Simulation summary

1. C4Cl4S3 (P-1): LDA unit cell volume (Z = 2) 406.7 Å³